r2SCAN+U run on Na5MnZr2F15 (space group Cmcm) finished: E_hull = 5 meV/atom, ρ = 3.53 g/cm^3
r2SCAN with HSE06 band edges run on BaTi4O9 (space group Pmmn), Cl on O's site, site 4e at 0.25 0.6 0.94, in the growth that favours it most (remark: further charges may be stable) finished: defect formation energy at the valence band maximum (q = 0) = 2.36 eV
DFT-r2SCAN run on rhombohedral In5N3P2 (space group R3m, #160) finished: cell volume per atom = 19.3 Å³/atom
DFT-PBEsol run on HfTiO4 (space group I41/amd) finished: C44 = 24.84 GPa, highest phonon frequency at q = 0 for the cell used in the calculation = 915.4 cm-1, Poisson's ratio (Voigt–Reuss–Hill average) = 0.386, vL (polycrystal) = 6.451 km/s, polycrystalline transverse sound velocity = 2.781 km/s, ΘD (elastic) = 409.0 K